Calculated properties

GaSi3C3N (Pm) by rev-vdW-DF2 => cell volume 85.53 Å³, number of formula units Z 1, volume per atom 10.69 Å³
orthorhombic Pd2Sr3Zn9 (Immm) by r2SCAN => cell volume (Z = 2) 550.5 Å³
monoclinic O4SbTa (Pc) by MACE-MPA-0 (machine-learned potential) => volume of the conventional unit cell 167.7 Å³, number of atoms in the cell 12
defect chalcopyrite Ga2Te4Zn (I-4) by r2SCAN+rVV10 => cell volume 421.0 Å³, number of atoms in the cell 14
Ca2RuTaO6 (I4/m) by PBE => unit cell volume (Z = 2) 242.9 Å³
tetragonal AsO8VY2 (I-4m2) by PET-OMat-S (machine-learned potential) => unit cell volume (Z = 2) 327.5 Å³, volume per atom 13.64 Å³
La2PtTe (R-3m) by HSE03 => unit cell volume (hexagonal axes) 373.5 Å³, number of atoms in the cell 12
GaAlBSb3 (Cm) by r2SCAN => volume of the unit cell 604.5 Å³, number of formula units Z 4